DFT results

With r2SCAN, we obtain for Ga2 Ir1 Y2 (space group C2/m) a plasma frequency of 2.71 eV, a rms Fermi velocity of 3.48 ×10⁵ m/s, a resistivity times mean free path of 24.8 ×10⁻¹⁶ Ω m², a lowest plasma frequency of 1.93 eV, a highest plasma frequency of 3.47 eV and a resistivity times mean free path along best axis of 15.5 ×10⁻¹⁶ Ω m².
With HSE06, we obtain for P on In's site next to Si on In's site in zinc-blende InP (space group F-43m) a binding energy (positive if they attract) (Fermi level at the valence band's top) of -0.70 eV, a binding energy (positive if they attract) (Fermi level at mid-gap) of -0.15 eV, a binding energy (positive if they attract) (Fermi level at the conduction band's bottom) of 0.57 eV and a binding energy (positive if they attract) (between neutral defects) of 0.57 eV.
Calculations on Cs3 H5 Ni1 (space group P4/mbm) with r²SCAN shifted to the HSE06 gap yield a refractive index at 589 nm (across c) of 1.83 and a refractive index at 589 nm (along c) of 1.82.
Calculations on Ca2 Se4 Sn1 (space group Cmmm) with r²SCAN+rVV10 shifted to the HSE06 gap yield a refractive index at 589 nm (along a) of 2.61, a refractive index at 589 nm (along b) of 2.64 and a refractive index at 589 nm (along c) of 2.81.
Calculations on C1 N1 Ru2 W2 (space group Pm) with r2SCAN yield a volume of 11.6 Å³/atom.
With r2SCAN, we obtain for Nb8 V2 W1 (space group C2/m) a states at the Fermi level per eV per atom of its element (Nb 4d) of 0.88, a states at the Fermi level per eV per atom of its element (V 3d) of 1.20 and a states at the Fermi level per eV per atom of its element (W 5d) of 0.54.
Calculations on Ca1 Li2 Nb2 O7 (space group I4/mmm) with r2SCAN yield a volume of 11.6 Å³/atom.
Calculations on As1 Be1 H1 Mg1 (space group P3m1) with HSE12 yield a lowest optical phonon at the zone centre (negative if imaginary) of 117.3 cm⁻¹.